With HSE, we obtain for a nitrogen–nitrogen defect pair ($\mathrm{N_{O}}$–$\mathrm{N_{O}}$) in monoclinic gallium sesquioxide a pair binding energy (energy released on pairing) for Fermi level at the host's own trapped hole's level of -1.12 eV, a pair binding energy (energy released on pairing) for E$_{F}$ at midgap of 1.93 eV, a pair binding energy (energy released on pairing) for E$_{F}$ at the CBM of -0.45 eV and a pair binding energy (energy released on pairing) for neutral defects of 1.93 eV.
With HSE, we obtain for a strontium–aluminum defect pair ($\mathrm{Sr_{Hf}}$–$\mathrm{Al_{Hf}}$) in hafnium(IV) oxide (HfO$_{2}$) in Pca2$_{1}$ (remark: the host may rearrange around Al_Hf–Sr_Hf(+3); the host may rearrange around Al_Hf(+1); the host may rearrange around Sr_Hf(+2)) a pair binding energy (energy released on pairing) for ($\mathrm{Al_{Hf}}$–$\mathrm{Sr_{Hf}}$)$^{•••}$ formed from $\mathrm{Al_{Hf}}^{•}$ + $\mathrm{Sr_{Hf}}^{••}$ of 0.82 eV.
With HSE, we obtain for P on Si's site next to a vacancy of Si in 3C-SiC in F-43m (remark: P_Si–v_Si(+1) can rearrange into a lower defect; P_Si–v_Si can rearrange into a lower defect; v_Si can rearrange into a lower defect) a pair binding energy (energy released on pairing) for ($\mathrm{P_{Si}}$–$\mathrm{V_{Si}}$)$^{•}$ formed from $\mathrm{P_{Si}}^{•}$ + $\mathrm{V_{Si}}^{×}$ of 0.09 eV.
Calculations on Hf on In's site next to a vacancy of Ga in InGaZnO4 in P2/m (an ordered alloy) with PBE0 (remark: the host may rearrange around Hf_In–v_Ga(+1); Hf_In–v_Ga can rearrange into a lower defect; the host may rearrange around v_Ga(0); v_Ga can rearrange into a lower defect) yield a pair binding energy (energy released on pairing) for ($\mathrm{Hf_{In}}$–$\mathrm{V_{Ga}}$)$^{•}$ formed from $\mathrm{Hf_{In}}^{•}$ + $\mathrm{V_{Ga}}^{×}$ of 0.17 eV.
Calculations on a magnesium–lanthanum defect pair ($\mathrm{Mg_{Hf}}$–$\mathrm{La_{Zr}}$) in ordered Hf$_{0.5}$Zr$_{0.5}$O$_{2}$ in Pc (an ordered alloy) with r²SCAN yield a pair binding energy (energy released on pairing) for ($\mathrm{La_{Zr}}$–$\mathrm{Mg_{Hf}}$)′′′ formed from $\mathrm{La_{Zr}}$′ + $\mathrm{Mg_{Hf}}$′′ of -0.18 eV.
Calculations on a vacancy–silicon defect pair ($\mathrm{V_{Al}}$–$\mathrm{Si_{Al}}$) in θ-aluminum(III) oxide in C2/m with HSE (remark: the host may rearrange around Si_Al–v_Al(+1)) yield a pair binding energy (energy released on pairing) for ($\mathrm{Si_{Al}}$–$\mathrm{V_{Al}}$)$^{•}$ formed from $\mathrm{Si_{Al}}^{•}$ + $\mathrm{V_{Al}}^{×}$ of -0.16 eV.
Calculations on a fluorine–chlorine defect pair ($\mathrm{F_{i}}$–$\mathrm{Cl_{O}}$) in monoclinic zirconium(IV) oxide with HSE (remark: F_i can rearrange into a lower defect) yield a pair binding energy (energy released on pairing) for E$_{F}$ at midgap of 0.83 eV and a pair binding energy (energy released on pairing) for E$_{F}$ at the CBM of 0.60 eV.